Computed values

Task: estimate the r²SCAN+rVV10 result for Rb2CaS2 (Ibam).
Answer: density 2.69 g/cm³, energy above competing phases 84 meV/atom and cohesive energy 3.65 eV/atom